Task: estimate the r2SCAN+U result for monoclinic Ac$_2$FeRhO$_6$ [P2$_1$/c].
Answer: nearest neighbours (Fe–O) 2.00 Å, nearest neighbours (Rh–O) 2.05 Å and nearest neighbours (Ac–O) 2.53 Å